First-principles data

| Compound | Symmetry | System | Method | Remark | Result |
|---|---|---|---|---|---|
| rock-salt CaTe | - | - | r2SCAN+rVV10 | - | LTC in the direction of easiest heat flow at room temperature from the phonon Boltzmann equation at the r2SCAN level 11.61 W/m·K |
| 4H-Ge | - | - | r2SCAN shifted to the HSE06 gap | - | calculated excess of the optical onset over the energy gap 0.25 eV; direct absorption edge (α = 10 μm⁻¹) 2.12 eV; α at 589 nm (direct transitions only) 9.2 per μm; ideal PCE at 0.5 μm absorber thickness (direct transitions only) 15.1 % |
| tetragonal Hf<sub>2</sub>MnCo | P4/mmm, No. 123 | (100) surface plane, 2 Hf termination above MnCo and, on the other side, MnCo termination above 2 Hf | DFT (r2SCAN) | - | γ<sub>avg</sub> 2.17 J m-2; isotropic part of the mean tensile surface stress 1.6 N/m |
| Gd3AlO6 | Cmc21 | at 600 K | DFT (r2SCAN) | - | wavenumber below which vibrational modes carry 50% of the heat current 54 1/cm; wavenumber below which vibrational modes carry 90% of the heat current 222 1/cm |
| rhombohedral AlCrO<sub>3</sub> | R-3, No. 148 | - | r2SCAN+U | - | Al quadrupolar coupling constant C<sub>Q</sub> (absolute value) 2.23 MHz; highest Al NQR frequency 0.668 MHz; principal EFG component V<sub>zz</sub> at the O site -4.30 ×10²¹ V/m²; O-site field-gradient asymmetry parameter 0.37; O quadrupolar coupling constant C<sub>Q</sub> (absolute value) 2.66 MHz; highest O NQR frequency 0.778 MHz |
| tetragonal Sc<sub>5</sub>Co<sub>2</sub>Ir | I4/mcm, No. 140 | - | DFT (r2SCAN) | - | volume dependence of the magnetic moment, ∂ln m/∂ln V 4.85; bulk modulus of elasticity 97.0 GPa |
| tetragonal CaNiAl<sub>6</sub> | P4/mmm, No. 123 | (102) surface plane, Al termination above 2 Al | DFT (r2SCAN) | - | surface energy per unit area 1.12 J m-2 |
| wurtzstannite Cu<sub>2</sub>HgGeS<sub>4</sub> | - | - | DFT (r2SCAN) | - | Cu-projected mean phonon frequency 114 1/cm; Hg-projected mean phonon frequency 57 1/cm; Ge-projected mean phonon frequency 201 1/cm; S-projected mean phonon frequency 264 1/cm |
| Cu3NbSe2S2 | Cmm2 | electrons | r2SCAN + spin-orbit coupling | - | largest ratio of power factor to scattering time at room temperature 14 ×10¹⁰ W/(m K² s); largest ratio of power factor to scattering time at 600 K 32 ×10¹⁰ W/(m K² s); largest ratio of power factor to scattering time at 900 K 41 ×10¹⁰ W/(m K² s) |
| KNaRe2O8 | C2/m | - | DFT (r2SCAN) | - | nearest-neighbour Re–O distance 1.73 Å; nearest-neighbour Na–O distance 2.44 Å; nearest-neighbour K–O distance 2.66 Å |
| tetragonal TlPb<sub>2</sub>Br<sub>5</sub> | I4/mcm, No. 140 | - | r2SCAN+rVV10 | - | nearest-neighbour Pb–Br distance 2.93 Å; nearest-neighbour Tl–Br distance 3.51 Å |
| P6/mmm YCu<sub>5</sub>(10-10)/P4/nmm LaCuOSe(101) interface | - | - | r2SCAN+rVV10 with HSE06 band edges | this method failed a lab check: a barrier's change between two metals on one substrate | E<sub>c</sub> − E<sub>F</sub> at the interface 0.95 eV; E<sub>F</sub> − E<sub>v</sub> at the interface 1.67 eV |
| monoclinic In<sub>2</sub>Te<sub>5</sub> | C2/m, No. 12 | conduction electrons | HSE06 + spin-orbit coupling | - | highest power factor normalised by the relaxation time at 600 K with a Seebeck coefficient of magnitude no less than 100 microvolts per K 18 ×10¹⁰ W/(m K² s) |
| Im-3m Nb(110)/Cmcm Ta<sub>3</sub>N<sub>5</sub>(001) junction | - | - | r2SCAN+rVV10 | - | minimum distance across the interface d<sub>min</sub> 2.01 Å; dipole potential step across the interface 1.53 eV |
| Pt2AlCrO8 | Immm | at 300 K | DFT (r2SCAN) | - | median speed of the phonons responsible for heat conduction along the hardest heat-flow direction 2.5 km/s; median phonon lifetime (heat-carrying modes, minimum-κ direction) 25 ps |
| orthorhombic NaCeCuTe<sub>3</sub> | Cmcm, No. 63 | - | r2SCAN+rVV10 shifted to the HSE06 gap | - | calculated excess of the optical onset over the energy gap 0.28 eV; direct absorption edge (α = 10 μm⁻¹) 1.67 eV; α at 589 nm (direct transitions only) 38 per μm; ideal PCE at 0.5 μm absorber thickness (direct transitions only) 25.2 % |
| Y2MnCo3 | R-3m | - | DFT (LDA) | - | E<sub>f</sub> -0.19 eV/atom |
| monoclinic Hf<sub>2</sub>SiGe<sub>3</sub> | C2, No. 5 | - | PET-OMAD-S (machine-learned potential) | - | Voigt–Reuss–Hill shear modulus 82.90 GPa; E<sub>VRH</sub> 202.9 GPa; Hill-averaged Poisson ratio 0.224; polycrystalline longitudinal sound velocity 4.857 km/s; transverse acoustic velocity v<sub>T</sub> in polycrystalline form 2.898 km/s; Debye temperature (elastic) 372.1 K |
| Y6C2Se3S | C2/m | - | DFT (r2SCAN) | - | E<sub>f</sub> -1.70 eV/atom |
| monoclinic Ga<sub>2</sub>O<sub>3</sub> | - | interstitial Pd atom | DD-RSH-CAM | further charges may be stable | (+2/+4) CTL above the VBM 2.00 eV; (+2/+4) CTL below the CBM 3.73 eV; (+1/+2) CTL above the VBM 2.99 eV; (+1/+2) CTL below the CBM 2.74 eV; (0/+1) CTL above the VBM 4.07 eV; (0/+1) CTL below the CBM 1.65 eV |
| WRe2Fe2CoP3 | Pnma | (011) surface | DFT (r2SCAN) | - | work function φ 4.43 eV |
| AlRe on amorphous SiO2 | - | - | DFT (r2SCAN) | a learned potential made the glass | Φ<sub>m</sub>,eff 3.755 eV; vacuum work function of the electrode cleaved from the insulator 4.183 eV; unrelaxed work of adhesion 0.742 J m-2 |
| orthorhombic BaV<sub>2</sub>O<sub>5</sub>(SeO<sub>3</sub>) | Pnma, No. 62 | - | DFT (r2SCAN) | - | ρ 4.36 g/cm³ |
| davanite (K<sub>2</sub>TiSi<sub>6</sub>O<sub>15</sub>) | - | - | DFT (r2SCAN) | - | C<sub>44</sub> 42.8 GPa; C<sub>55</sub> 28.2 GPa; C<sub>66</sub> 69.3 GPa; C<sub>14</sub> 8.5 GPa; C<sub>15</sub> -1.2 GPa; C<sub>16</sub> -18.5 GPa |
| RbK2PuBr6 | #14 | - | r2SCAN+rVV10 | - | nearest-neighbour Pu–Br distance 2.85 Å; nearest-neighbour K–Br distance 3.25 Å; nearest-neighbour Rb–Br distance 3.29 Å |
| trigonal TlNpTiCl<sub>6</sub> | P-31c, No. 163 | - | r2SCAN+U | - | mean atomic volume 32.1 Å³/atom |
| ZrReS<sub>4</sub> | - | neutral antisite Re on the Zr sublattice in a sheet, 36 atoms/cell | DFT (r2SCAN) | - | thickness excluding van der Waals radii 3.376 Å; average outward displacement of the defect's nearest neighbors -0.131 Å; greatest distance moved by any host atom 0.321 Å |
| YPt2Zn4 | P42/mnm | - | the RPA on formation and cohesion (on r2SCAN's orbitals) | - | E<sub>coh</sub> (RPA) 3.52 eV/atom; RPA formation energy -0.684 eV/atom |
| Au(111) on CeO<sub>2</sub>(110) (fluorite type) | - | - | r2SCAN+rVV10 | this method failed a lab check: a work of adhesion's change between two substrates | work of separation 0.82 J m-2; W<sub>adh</sub> (upper limit 2 × metal surface energy) 0.82 J m-2; equilibrium wetting angle θ<sub>eq</sub> 109 ° |
| HfTi2AuN | #123 | - | DFT (r2SCAN) | - | nearest-neighbour Ti–N distance 2.06 Å; nearest-neighbour Hf–N distance 2.21 Å; nearest-neighbour Hf–Au distance 2.91 Å |
| orthorhombic SrCaZnAsP | Cmc2<sub>1</sub>, No. 36 | - | r2SCAN + spin-orbit coupling | The undoped crystal's own electrons and holes change the coefficient by 10 μV/K or more up to 10¹⁸ per cm³ at 900 K, and the second set's often at heavier doping and lower temperature too. Those values hang on the gap, and on giving electrons and holes the same relaxation time. r2SCAN usually makes a gap too narrow. HSE06 gives these bands a gap of 1.39 eV | undoped a-axis Seebeck coefficient at 600 K -475 μV/K; undoped a-axis Seebeck coefficient at 900 K -356 μV/K; S<sub>b</sub> (undoped, 600 K) 273 μV/K; S<sub>b</sub> (undoped, 900 K) 239 μV/K; undoped c-axis Seebeck coefficient at 600 K 162 μV/K; undoped c-axis Seebeck coefficient at 900 K 98 μV/K |
| orthorhombic Ti<sub>3</sub>Sn<sub>2</sub>O<sub>10</sub> | Cmm2, No. 35 | - | r2SCAN+rVV10, without spin-orbit coupling, over all directions | - | CBM effective mass 1.15 m_0 |